Calculated properties

| Crystal | Space group | Case | Method | Remark | Substitution energy E_sub [eV] |
|---|---|---|---|---|---|
| Ti2TaCo3 | P4/mmm | Mg_Ti, 1 in every 8 substituted | r²SCAN | doubtful: it relaxed to a cell whose proportions differ from the given one's by over 8% | -2.62 |
| CaAlSi | I41md | Ga substituting for Si, 1 in 10 | optB88-vdW | doubtful: it includes the strain energy of another functional's geometry | 0.02 |
| YRu4P2 | P4_2/mnm | Fe_Ru, 1 in every 16 substituted | r²SCAN | - | 0.17 |
| dichlorobis(hydrazine)manganese(II) (MnN4H8Cl2) | C2/m | C_N, 1 in every 12 substituted | SevenNet-0 (machine-learned potential) | - | 0.53 |
| Cd4Hg2Se3Te3 | P3m1 | Ag_Hg (next to 1 Se and 3 Te), 1 in every 6 substituted | OFR2 | doubtful: it includes the strain energy of another functional's geometry | 0.44 |
| LiZrPdAl | F-43m | Mg_Li, 1 in every 8 substituted | GGA-PBEsol | - | 0.93 |
| post-perovskite magnesium metasilicate | - | Ni_Si, 1 in every 6 substituted | r²SCAN | doubtful: two programs disagree under PBEsol | 5.86 |
| antifluorite Mg2Ge | Fm-3m | Hf substituting for Mg, 1 in 16 | r²SCAN | - | 1.10 |
| D024 TiPt3 | - | Bi_Ti (site 2 of 2), 1 in every 12 substituted | GGA-PBEsol | - | 3.79 |
| Zr6AuBi2 | P31m | Sc_Zr (11-fold site), 1 in every 18 substituted | HSE | - | -0.13 |
| Ca3Pd2Au7 | C2/m | Na substituting for Ca (20-fold site), 1 in 9 | r²SCAN | - | 1.46 |
| beta-GaS | P63/mmc | Si substituting for Ga, 1 in 16 | r2SCAN+D3(BJ) | - | 2.00 |
| rhombohedral perovskite lanthanum aluminum oxide | - | W_Al, 1 in every 8 substituted | r2SCAN+D3(BJ)-ATM | - | 6.11 |
| MgHg3Te4 | P-43m | Ga_Hg, 1 in every 12 substituted | PET-OMAD-S (machine-learned potential) | - | -0.25 |
| AgP2BiS6 | P-1 | As_S (site 2 of 6), 1 in every 24 substituted | TM | doubtful: it includes the strain energy of another functional's geometry | 1.58 |
| MoNi9Al2 | P4/mmm | Fe_Ni (site 3 of 4), 1 in every 36 substituted | r2SCAN+rVV10 | doubtful: it includes the strain energy of another functional's geometry | 0.60 |